Compound; Symmetry; Method; Remark; InGaAl2P2Sb2–InGaAl2As2Sb2 mixing energy (P2 endmembers as reference) [meV per atom]
Al2GaInAsPSb2; P1, #1; LDA; doubtful: it includes the strain energy of another functional's geometry; 0.912